Calculated properties

Calculations on Fe2Co3Ge (space group P-3m1) with r2SCAN yield a volume of the conventional unit cell of 138.7 Å³, a number of atoms in the cell of 12 and a volume per atom of 11.56 Å³.

With PET-OMAD-S (machine-learned potential), we obtain for LaCu2Al3 (space group P6/mmm) a volume of the conventional unit cell of 102.9 Å³, a number of formula units Z of 1 and a volume per atom of 17.16 Å³.

Calculations on Ta4Ru (space group I4/m) with PET-OMAD-S (machine-learned potential) yield a volume of the conventional unit cell of 167.5 Å³, a number of atoms in the cell of 10 and a volume per atom of 16.75 Å³.

With r²SCAN+rVV10, we obtain for La2RhSn4 (space group Amm2) a volume of the conventional unit cell (14 atoms) of 373.1 Å³.